{"formula": "LuYO2(O2)", "sg": "Cm", "case": "Y vacancy", "xc": "r2SCAN with HSE06 band edges", "remark": "further charges may be stable", "emission width at 300 K (electron capture at charge -2) [eV]": 0.80}
{"formula": "GaCa2GeN", "sg": "P2_1/m", "xc": "r2SCAN", "mean Bader charge (Ca) [e]": 1.44, "mean Bader charge (Ga) [e]": 0.30, "mean Bader charge (Ge) [e]": -1.34, "mean Bader charge (N) [e]": -1.84}